First-principles data

| Formula | Theory | Volume change per dissolved impurity atom [Å3] |
|---|---|---|
| Al alloyed with V (T = 500 K) | r2SCAN | -3.06 |